First-principles data

* Sc2ZrCo [Cmcm]: DFT-r2SCAN net magnetic moment 0.00 μB/formula unit
* orthorhombic InOCl [Pmmn]: DFT-r2SCAN net magnetic moment 0.00 μB per formula unit
* trigonal TaV₃S₄Se₄ [P3m1]: r2SCAN+D3(BJ) (remark: another spin order may be lower) total magnetic moment 3.77 μB per formula unit
* rhombohedral Ni₂InSbO₆ [R3]: r2SCAN+U magnetic moment per formula unit 0.00 μB
* hexagonal LuGe [P-62m]: DFT-r2SCAN magnetic moment per formula unit 0.00 μB
* DyMn3Co2 [Cmmm]: DFT-r2SCAN (remark: 4f moments left out) total spin moment 4.6 μB per formula unit
* tetragonal Sb₂OS₂ [P4/nmm]: vdW-DF-cx net magnetic moment 0.00 μB per formula unit
* monoclinic Ca₂Pt₂Ge [C2/c]: DFT (LDA) total magnetic moment 0.00 μB per formula unit
* tetragonal CO₂ [P4₂/mnm]: r2SCAN+rVV10 net magnetic moment 0.00 μB/formula unit
* trigonal Sr₂TiVTe₆ [P-3m1]: RPBE (remark: another spin order may be lower) total spin moment 1.14 μB/formula unit
* cubic ScRu₂ [Fd-3m]: DFT-r2SCAN (remark: the magnetic order is undecided) net moment 0.30 μB/formula unit
* tetragonal YFe₂CoC [P4/mmm]: r2SCAN+rVV10 (remark: another spin order may be lower) total spin moment 5.88 μB/formula unit